Bi₈Te₃ (space group #166)
functional: r2SCAN+rVV10
Λ_50 at room temperature (phonon BTE, r2SCAN): 17.0 nm
four-phonon scattering fraction for heat-carrying modes at room temperature from the Boltzmann transport equation with r2SCAN: 22.3 %